HSE06 run on Cl5Fr2OW (I4mm) finished: cell volume = 590.3 Å³, number of atoms in the cell = 18
PET-MAD-S 1.6 (machine-learned potential) run on PdSbTe (P2_13) finished: cell volume = 289.0 Å³, number of formula units Z = 4
r2SCAN run on FeIr4 (I4/m) finished: cell volume V (Z = 2) = 138.5 Å³
r2SCAN run on GaSmZn (P6_3/mmc) finished: unit cell volume = 126.5 Å³, number of formula units Z = 2
Stillinger-Weber (force field) run on SSeZn2 (Pmn2_1) finished: unit cell volume (16 atoms) = 343.0 Å³, volume per atom = 21.44 Å³
r2SCAN+D3(BJ) run on InSbSeTe2 (R3m) finished: volume of the conventional unit cell (hexagonal axes) = 452.1 Å³, number of atoms in the cell = 15
PBEsol run on COsW2 (R-3m) finished: unit cell volume (hexagonal axes) = 154.1 Å³, number of atoms in the cell = 12
PET-OMAD-S (machine-learned potential) run on HgPb2Sn (Cm) (remark: doubtful) finished: unit cell volume = 219.8 Å³, number of atoms in the cell = 8
r2SCANh run on Mg8S24SrZn15 (P1) finished: conventional cell volume (Z = 1) = 1014 Å³
HSE06 run on MgGa2SiAs4 (Fmm2) finished: unit cell volume = 740.6 Å³, number of atoms in the cell = 32, volume per atom = 23.14 Å³
r2SCAN run on Pd4Sb4Ti2Zr (I-42m) finished: unit cell volume (22 atoms) = 479.4 Å³
MACE-MPA-0 (machine-learned potential) run on Ag2CeCl6Cs (R3) finished: unit cell volume (hexagonal axes) = 918.1 Å³, number of atoms in the cell = 30
r2SCAN+rVV10 run on AgBi15O8F32 (P1) finished: volume of the conventional unit cell = 766.6 Å³, number of formula units Z = 1
PBE run on beta-carborundum finished: unit cell volume (8 atoms) = 85.08 Å³
PET-OMat-S (machine-learned potential) run on NiAsS (Immm) finished: unit cell volume = 221.3 Å³, number of formula units Z = 4
r2SCAN+rVV10 run on C32H34N4O6 (P-1) finished: conventional cell volume = 669.6 Å³, number of formula units Z = 1
vdW-DF3-opt2 run on N3Nb2Ti (P6_3/mmc) finished: volume of the unit cell = 123.0 Å³, number of atoms in the cell = 12
SevenNet-0 (machine-learned potential) run on BMg2Ni3 (R-3m) finished: unit-cell volume (hexagonal axes, Z = 3) = 213.1 Å³, volume per atom = 11.84 Å³
PET-MAD-S 1.6+D3(BJ) (machine-learned potential) run on InAlTe3 (C2/m) finished: unit cell volume (20 atoms) = 656.4 Å³
HSE06 run on Ti6Sc2N (P-3m1) finished: unit cell volume = 154.2 Å³, number of formula units Z = 1
PBE run on NiTi2Zn (P4/mmm) finished: volume of the unit cell = 58.42 Å³, number of formula units Z = 1
r2SCAN run on CuTa2Zn3 (P6_3/mmc) finished: unit-cell volume (12 atoms) = 171.2 Å³
r2SCAN+rVV10 run on Al4GaN6Sc (P3m1) finished: unit-cell volume = 134.0 Å³, number of atoms in the cell = 12
PBEsol run on KLi2RbSe2 (P4mm) finished: cell volume V = 148.7 Å³, number of atoms in the cell = 6